Calculated properties

Y2Ag3ZnAl4 (P-4m2) | DFT (r2SCAN) | interband ε2 (0.5 eV) 47 | interband ε2 (0.75 eV) 32 | interband ε2 (1 eV) 25 | interband ε2 (1.25 eV) 21 | interband ε2 (1.5 eV) 14 | interband ε2 (2 eV) 9.4
SmNiGe (Pnma) | DFT (r2SCAN) | interband ε2 (0.5 eV) 33 | interband ε2 (0.75 eV) 20 | interband ε2 (1 eV) 17 | interband ε2 (1.25 eV) 22 | interband ε2 (1.5 eV) 17 | interband ε2 (2 eV) 14
monoclinic Ni7Si3 (C2/m) | DFT (r2SCAN) | interband ε2 (0.5 eV) 48 | interband ε2 (0.75 eV) 50 | interband ε2 (1 eV) 42 | interband ε2 (1.25 eV) 31 | interband ε2 (1.5 eV) 28 | interband ε2 (2 eV) 19
tetragonal NiPd3Cu4 (P4/mmm) | DFT (r2SCAN) | interband ε2 (3 eV) 10 | interband ε2 (5 eV) 5.7